Computed values

Measurements on KTa0.5Nb0.5O3 (alloy) find a refractive index of 2.275 (film, at 488 nm). We ran GGA-PBEsol on K2TaNbO6 (space group Fm-3m, #225) and found that its mean clamped-ion dielectric constant is 6.003, its orientationally averaged refractive index in the long-wavelength limit is 2.450 and its double refraction (n_e − n_o) is 0.000.
We ran GGA-PBEsol on VFeBi (space group F-43m, #216) (remark: doubtful) and found that its mean clamped-ion dielectric constant is 34.51 and its orientationally averaged refractive index in the long-wavelength limit is 5.874.
We ran GGA-PBEsol on ordered Ga0.5In0.5N (space group R-3m, #166) (in the GaScN2 lattice) (remark: doubtful) and found that its mean clamped-ion dielectric constant is 8.615.
In experiments on ZnSiN2 (Pna21), the refractive index is 2.18 (film, at 676.4 nm, in the basal plane, TM guided mode, assumed to be n_y). When zinc silicon nitride (ZnSiN2) (space group P3m1, #156) is calculated with GGA-PBEsol (remark: doubtful), the mean clamped-ion dielectric constant is 5.977, the κ_l,avg (300 K) is 64.02 W/mK, the κ_L (⊥ c, 300 K) is 70.31 W/mK, the c-axis phonon thermal conductivity κ_ph at T = 300 K is 51.45 W/mK, the directionally averaged lattice thermal conductivity at 300 K without isotope scattering is 74.15 W/mK and the orientationally averaged refractive index in the long-wavelength limit is 2.445.
We ran GGA-PBEsol on BaSrZrTiO6 (space group F-43m) and found that its mean clamped-ion dielectric constant is 5.517.
We ran LDA on ordered LiI0.25Br0.75 (space group Pm-3m, #221) and found that its mean clamped-ion dielectric constant is 3.879, its orientationally averaged refractive index in the long-wavelength limit is 1.969 and its double refraction (n_e − n_o) is 0.000.
We ran GGA-PBEsol on Zn2SSe (space group P-4m2) (+4.5% biaxial strain in the (001) plane) (remark: doubtful) and found that its mean clamped-ion dielectric constant is 6.915 and its orientationally averaged refractive index in the long-wavelength limit is 2.630.
We ran GGA-PBEsol on ScTaO4 (space group Cmmm) and found that its mean clamped-ion dielectric constant is 5.354 and its orientationally averaged refractive index in the long-wavelength limit is 2.314.
When ordered Cs0.75Li0.25F (space group Pm-3m, #221) is calculated with GGA-PBEsol, the mean clamped-ion dielectric constant is 2.332, the orientationally averaged refractive index in the long-wavelength limit is 1.527 and the double refraction (n_e − n_o) is 0.000.
When AlGa2B3N3As3 (space group P-62m, #189) is calculated with PBE+D3(BJ) (remark: doubtful), the mean clamped-ion dielectric constant is 12.43 and the orientationally averaged refractive index in the long-wavelength limit is 3.526.
When KCdP (space group P4/nmm, #129) is calculated with GGA-PBEsol (remark: doubtful), the mean clamped-ion dielectric constant is 9.350 and the orientationally averaged refractive index in the long-wavelength limit is 3.058.
We ran GGA-PBE on In3Al2BN6 (space group P31m, #157) (under uniaxial strain of -0.5% in the [0001] direction) (remark: doubtful) and found that its mean clamped-ion dielectric constant is 7.160 and its orientationally averaged refractive index in the long-wavelength limit is 2.676.